1. cubic Sr6Sn2ON in Fm-3m: r2SCAN+rVV10 mean Bader basin volume (Sr) 20.5 Å³, mean Bader basin volume (Sn) 57.3 Å³, mean Bader basin volume (O) 17.5 Å³, mean Bader basin volume (N) 20.1 Å³
2. orthorhombic FeRhIr2 in Pmm2: r2SCAN electrons per atom (filled shells, Fe 3d) 6.5, band centre from the Fermi level (filled shells, Fe 3d) -3.53 eV, electrons per atom (filled shells, Rh 4d) 8.3, band centre from the Fermi level (filled shells, Rh 4d) -3.18 eV, electrons per atom (filled shells, Ir 5d) 7.9, band centre from the Fermi level (filled shells, Ir 5d) -3.80 eV
3. hexagonal SrZnOSe in P63mc: r2SCAN energy above hull 0.0 meV/atom, cohesive energy 4.16 eV/atom, density 4.98 g/cm³
4. orthorhombic Lu2Pd2Si in Immm: PET-OMAD-S (machine-learned potential) energy of formation -0.90 eV/atom